Simulation summary

Task: estimate the PBEsol0+SOC result for ordered In$_{0.8}$Ga$_{0.2}$P [No. 82].
Answer: computed band gap 2.26 eV
When In0.8Ga0.2P (alloy, F-43m) is measured, the band gap is 1.54 eV (single crystal, 300 K, direct, absorption).

Q: What does DFT (r2SCAN) give for Y$_2$Zn$_{15}$Ga$_2$ [No. 166]?
A: The computed band gap is 0.00 eV.

Task: estimate the hybrid DFT (HSE06) result for NbPCl$_{10}$ [No. 2].
Answer: computed band gap 3.37 eV

Task: estimate the hybrid DFT (HSE06) result for Nb2MoO8 [P1].
Answer: computed band gap 3.30 eV

Task: estimate the GLLB-SC result for MgAg2SnTe4 [I-4] (+1.2% uniaxial strain along [100]).
Answer: computed band gap 0.95 eV

Task: estimate the r2SCAN+rVV10 result for the sodium dysprosium erbium selenide Na₄Dy₃ErSe₈ [R3̄m, No. 166] (remark: 4f levels left out).
Answer: computed band gap 2.17 eV

Task: estimate the DFT (r2SCAN) result for V$_2$O$_3$(SeO$_3$)$_2$ [No. 14].
Answer: computed band gap 2.14 eV

Task: estimate the hybrid DFT (HSE06) result for CaAl$_2$Se$_2$S$_2$ [No. 66].
Answer: computed band gap 4.31 eV

Task: estimate the hybrid DFT (HSE06) result for AgCo(SO$_4$)$_2$ [No. 2].
Answer: computed band gap 2.13 eV

Task: estimate the DFT (r2SCAN) result for LiTaF$_6$ (lithium hexafluorotantalate) [No. 12] (in the unit cell of LiVF$_6$).
Answer: computed band gap 6.95 eV

Q: What does hybrid DFT (HSE06) give for AgPd$_2$(PO$_4$)$_2$ [No. 70]?
A: The computed band gap is 0.14 eV.

Task: estimate the hybrid DFT (HSE06) result for CrGaAl [P42/mmc].
Answer: computed band gap 0.00 eV